Calculated properties

| compound | symmetry | case | lab value | functional | remark | result |
|---|---|---|---|---|---|---|
| MoAlO3 | P-31m | - | - | DFT-r2SCAN | - | bulk modulus 142 GPa |
| BeHgSe2 | I-42d | - | - | DFT-r2SCAN | - | conduction-band effective mass 0.16 m_0 |
| BaMo2P4O14 | C2/c | - | - | r2SCAN+U and HSE06 | - | highest polar longitudinal optical phonon frequency 1244 1/cm |
| Np2YO6 | P-3m1 | - | - | DFT-r2SCAN | - | atomic volume 12.9 Å3/atom |
| TaW3Se8 | Pmm2 | - | - | rev-vdW-DF2 | - | E_f -0.61 eV per atom |
| SnCu3 (10-10) surface | P63/mmc | Sn-terminated, with Cu beneath | - | DFT-r2SCAN | - | surface energy γ 0.93 J/m^2 |
| glassy Si37C63 (at.%, 2.143 g/cc) | - | - | - | r2SCAN+rVV10 | a learned potential made the glass; this method failed its lab check; its conductivities tend to be low | k_AF (T = 100 K) 0.399 W m-1 K-1; k_AF (T = 150 K) 0.608 W m-1 K-1; k_AF (T = 200 K) 0.753 W m-1 K-1; k_AF (T = 250 K) 0.851 W m-1 K-1; k_AF (T = 400 K) 1.00 W m-1 K-1; k_AF (T = 500 K) 1.04 W m-1 K-1 |
| Mo3Nb2Ti | Cmm2 | - | - | WC | - | density of states N(E) averaged over approximately E_F ± 0.4 eV 0.967 states/eV per atom |
| Li2VBr4 | Cmmm | - | - | r2SCAN+U | - | phonon cutoff frequency 321 1/cm; highest LO phonon frequency at Γ 321 1/cm; centroid of the phonon DOS 147 1/cm; first-moment Debye temperature 282 K; largest phonon band gap 11 1/cm; phonon zero-point energy E_ZP 27.3 meV/atom |
| MgFr2F4 | I4/mmm | - | - | DFT-r2SCAN | - | minimum Mg–F interatomic distance 1.96 Å; minimum Fr–F interatomic distance 3.01 Å |
| Sr2PbO4-type cadmium stannate | - | hydrogen incorporated on the oxygen sublattice (H_O) (4-fold site), sublattice concentration 1/16 | - | DFT-r2SCAN | - | unit-cell parameter a 5.593 Å; length of lattice vector b 10.03 Å; cell length c 3.221 Å; relative change in volume per atom 1.735 % |
| ZnMgCa2As2Cl2 | P21/m | - | - | AMSET (on r2SCAN's bands) | - | electron mobility in the cell 92.5 cm² V⁻¹ s⁻¹; μ_p in the cell 29.5 cm² V⁻¹ s⁻¹ |
| Mo4Nb5Ta | P4/mmm | - | - | DFT-r2SCAN | - | ω_p 7.13 eV; root-mean-square Fermi velocity 6.60 ×10⁵ m/s; bulk resistivity × electron mean free path 7.04 ×10⁻¹⁶ Ω m²; lowest Drude plasma frequency 6.11 eV; plasma frequency along the direction where it is highest 7.59 eV; ρ × λ (best axis) 6.15 ×10⁻¹⁶ Ω m² |
| glassy Si40N40O20 (at.%) | - | sulfur incorporated on the nitrogen site (S_N), site-averaged | - | DFT-HSE06 | this method missed its lab check in oxides; a learned potential made the glass; only 3 of 6 sites gave a value | vertical charge transition level above the VBM, charge -1 to 0 0.66 eV; vertical charge transition level below the CBM, charge -1 to 0 3.89 eV |
| Li3YAc2Se6 | C2/m | - | - | DFT-HSE06 | - | calculated direct band gap 2.55 eV; calculated band gap in the presence of spin-orbit coupling 2.39 eV; calculated direct gap E_g,dir with spin-orbit coupling included 2.47 eV |
| Fe4TiHf | F-43m | - | - | GAM | doubtful | lowest zone-center optical phonon frequency (negative if imaginary) 155.3 1/cm |
| Y2Ni4Sn3 | Cmce | - | - | DFT-r2SCAN | - | bandwidth of hyperbolic dispersion 0.00 eV; mean ε2 over 800–2500 nm (interband only, no Drude term) 39 |
| K2U2O7 | P21/c | electrons | - | r2SCAN + SOC | - | Seebeck coefficient (1e+18 cm⁻³ doping, 600 K) -678 uV/K; Seebeck coefficient (1e+19 cm⁻³ doping, 600 K) -480 uV/K; Seebeck coefficient (1e+20 cm⁻³ doping, 600 K) -282 uV/K; Seebeck coefficient (1e+21 cm⁻³ doping, 600 K) -91 uV/K |
| gallium arsenide (1 0 0) surface | - | terminated by half a layer of Ga, with As beneath, from the bulk band edges | surface electron affinity 4 eV (single crystal, (100) face, photoemission yield spectroscopy) | DFT-HSE06 | - | conduction band minimum below the vacuum level 3.60 eV |
| Ba2PdZrO6 | Fm-3m | - | - | r2SCAN + SOC | - | bandgap (r2SCAN, SOC included) 1.42 eV |
| SiSeS | C2/m | - | - | r2SCAN and r2SCAN+rVV10 | - | static k value 5.5 |
| Pb2SnRh6Ti3 | Immm | - | - | vdW-DF3-opt1 | doubtful: it includes the strain energy of another functional's geometry | E_f -0.55 eV per atom |
| Hg2MgSe3 | Imm2 | - | - | r2SCAN+rVV10 shifted to the HSE06 gap | - | calculated absorption threshold measured from the band-gap energy 0.07 eV; E_onset (direct absorption, α = 10/μm) 2.31 eV; α at 589 nm (direct transitions only) 8.5 per μm; ideal solar cell efficiency for a 0.5 μm thick absorber with direct absorption only 29.1 % |
| rhombohedral Ba3P2O8(0001)/hexagonal MoSe2(0001) | - | - | - | r2SCAN+rVV10 | - | work of separation (WoS) 0.319 J/m^2; shortest distance across the interface 3.60 Å; interfacial dipole -0.471 eV |